DFT-r2SCAN gives Y$_2$CaNaF$_9$ [#173] a total magnetic moment of 0.00 μB per formula unit.